- Bi3Sc5(0001) surface (P6_3/mcm, no. 193): r²SCAN adsorption energy of whole CH4 in r2SCAN -0.32 eV